DFT results

Cl₆SnZr (P3̄1c)
functional: r²SCAN+rVV10
hull distance: 9 meV per atom
cohesive energy: 3.96 eV/atom
ρ: 3.00 g/cm^3
heat of formation with spin-orbit effects included: -1.794 eV/atom

Fe(NO₃)₃·5H₂O (P1̄)
functional: r²SCAN+U+rVV10
hull distance: 0.0 meV per atom
ρ: 2.20 g/cm^3

Cl₄SnSr (I4̄m2)
functional: r²SCAN+rVV10
hull distance: 112 meV per atom
cohesive energy: 3.74 eV/atom
ρ: 2.81 g/cm^3
heat of formation with spin-orbit effects included: -1.962 eV/atom

C₁₁H₁₉Cl₂FeN₂PS (P1̄)
functional: r²SCAN+rVV10
hull distance: 127 meV per atom
cohesive energy: 4.38 eV/atom
ρ: 1.59 g/cm^3

Cs3DyEr2Te6 (C2/m)
functional: r²SCAN+rVV10
remark: 4f levels left out
hull distance: 0.0 meV per atom
ρ: 6.01 g/cm^3
heat of formation with spin-orbit effects included: -1.634 eV/atom

F₄H₂Mg (Fddd)
functional: r²SCAN
hull distance: 44 meV per atom
cohesive energy: 3.95 eV/atom
ρ: 2.94 g/cm^3

Cs4USe4 (I-42m)
functional: r²SCAN+rVV10
hull distance: 72 meV per atom
cohesive energy: 3.62 eV/atom
ρ: 4.58 g/cm^3
heat of formation with spin-orbit effects included: -1.409 eV/atom

Al₃EuGdO₇ (P2₁)
functional: r²SCAN
hull distance: 8 meV per atom
cohesive energy: 6.47 eV/atom
ρ: 5.34 g/cm^3

Sr2FeScO5 (Cmc21)
functional: r²SCAN+U
hull distance: 49 meV per atom
ρ: 4.91 g/cm^3

AgF₆KTi (P312)
functional: r²SCAN
hull distance: 31 meV per atom
cohesive energy: 4.56 eV/atom
ρ: 3.31 g/cm^3

CdS₄Sb₂ (C2/m)
functional: r²SCAN+rVV10
hull distance: 26 meV per atom
cohesive energy: 3.17 eV/atom
ρ: 4.27 g/cm^3
heat of formation with spin-orbit effects included: -0.419 eV/atom

CeK₂Li₂Se₄ (C2/m)
functional: r²SCAN+rVV10
hull distance: 1 meV per atom
cohesive energy: 3.88 eV/atom
ρ: 3.89 g/cm^3

CsBiCuF6 (P1)
functional: r²SCAN+U
hull distance: 62 meV per atom
ρ: 4.91 g/cm^3
heat of formation with spin-orbit effects included: -2.375 eV/atom

AsCCrNa₂O₇ (P2₁/m)
functional: r²SCAN+U
hull distance: 16 meV per atom
ρ: 3.17 g/cm^3

Ag2HgCl4 (I-4)
functional: r²SCAN+rVV10
hull distance: 71 meV per atom
cohesive energy: 2.44 eV/atom
ρ: 5.53 g/cm^3
heat of formation with spin-orbit effects included: -0.671 eV/atom

Br₆NaPu (R3̄)
functional: r²SCAN+rVV10
hull distance: 74 meV per atom
cohesive energy: 3.08 eV/atom
ρ: 4.83 g/cm^3
heat of formation with spin-orbit effects included: -1.399 eV/atom